We ran GGA-PBE on Zr2TaWN2 (P4mm) and found that its volume of the conventional unit cell is 89.55 Å³ and its number of atoms in the cell is 6. We ran PBE+D3(BJ) on Al3B5N8 (P3m1) and found that its volume of the unit cell is 160.4 Å³ and its number of atoms in the cell is 16.